| formula | symmetry | method | result |
|---|---|---|---|
| Hf6CoAl2 | P-62m | r2SCAN | states at the Fermi level per eV per atom of its element (Hf 5d) 1.11; states at the Fermi level per eV per atom of its element (Co 3d) 0.70; states at the Fermi level per eV per atom of its element (Al 3p) 0.30 |
| La₂In₂Ga | C2/m, monoclinic | r2SCAN | states at the Fermi level per eV per atom of its element (La 5d) 0.91; states at the Fermi level per eV per atom of its element (La 4f) 0.065; states at the Fermi level per eV per atom of its element (In 5s) 0.018; states at the Fermi level per eV per atom of its element (In 5p) 0.35; states at the Fermi level per eV per atom of its element (Ga 4s) 0.018; states at the Fermi level per eV per atom of its element (Ga 4p) 0.24 |
| Co2Rh3Ir3 | Immm | r2SCAN | states at the Fermi level per eV per atom of its element (Co 3d) 1.02; states at the Fermi level per eV per atom of its element (Rh 4d) 0.88; states at the Fermi level per eV per atom of its element (Ir 5d) 0.86 |
| CoMnRuO₆ | P4₂nm, tetragonal | r2SCAN+U | states at the Fermi level per eV per atom of its element (Co 3d) 0.079; states at the Fermi level per eV per atom of its element (Mn 3d) 0.055; states at the Fermi level per eV per atom of its element (Ru 4d) 0.48; states at the Fermi level per eV per atom of its element (O 2p) 0.089 |
| Ta₃W | Cmmm, orthorhombic | r2SCAN | states at the Fermi level per eV per atom of its element (Ta 5d) 0.91; states at the Fermi level per eV per atom of its element (W 5d) 0.64 |
| YMo₂Al₄ | I4/mmm, tetragonal | r2SCAN | states at the Fermi level per eV per atom of its element (Y 4d) 0.41; states at the Fermi level per eV per atom of its element (Mo 4d) 1.00; states at the Fermi level per eV per atom of its element (Al 3p) 0.12 |
| Ti₆Zn₅Al | Cmmm, orthorhombic | r2SCAN | states at the Fermi level per eV per atom of its element (Ti 3d) 1.06; states at the Fermi level per eV per atom of its element (Zn 3d) 0.015; states at the Fermi level per eV per atom of its element (Al 3p) 0.18 |
| MgIn₃Bi | P1̄, triclinic | r2SCAN+rVV10 | states at the Fermi level per eV per atom of its element (In 5s) 0.12; states at the Fermi level per eV per atom of its element (In 5p) 0.31; states at the Fermi level per eV per atom of its element (Bi 6s) 0.041; states at the Fermi level per eV per atom of its element (Bi 6p) 0.44 |